formula, space group, theory, result
CaZn2Ga2, "P4/nmm, no. 129", SevenNet-l3i5 (machine-learned potential), cell volume V (Z = 2) 194.8 Å³
TiRu2RhAl2, "P2/m, no. 10", r2SCAN+D3(BJ)-ATM, volume of the unit cell 81.25 Å³; number of formula units Z 1; volume per atom 13.54 Å³
Co6Ir, "Fm-3m, no. 225", r2SCAN, unit-cell volume (28 atoms) 359.0 Å³
Rh4Co2In2BC, I4/mmm, PET-OMat-S (machine-learned potential), cell volume V 264.8 Å³; number of formula units Z 2
zinc orthosilicate phase II, -, SevenNet-0+D3(BJ) (machine-learned potential), volume of the unit cell 324.4 Å³; number of atoms in the cell 28
Al2InN3, "P-3m1, no. 164", PET-OMat-S (machine-learned potential), unit cell volume (6 atoms) 59.56 Å³
Ga2AsSb, "Aem2, no. 39", PBEsol, cell volume 814.6 Å³; number of atoms in the cell 32
Mn2Fe3Al3, "Immm, no. 71", r2SCAN, volume of the conventional unit cell 210.2 Å³; number of formula units Z 2
La3Sc2P4As, "Immm, no. 71", SevenNet-l3i5 (machine-learned potential), unit cell volume (Z = 2) 489.8 Å³
Na2Li2Ta3NbTe8, "Cm, no. 8", PBEsol, volume of the conventional unit cell 745.5 Å³; number of formula units Z 2; volume per atom 23.30 Å³
fluorite-type Al2Cu, -, PBEsol, volume of the unit cell (12 atoms) 188.2 Å³
cadmium(II) chloride, "R-3m, no. 166", r2SCAN, "unit cell volume (hexagonal axes, 9 atoms) 235.3 Å³"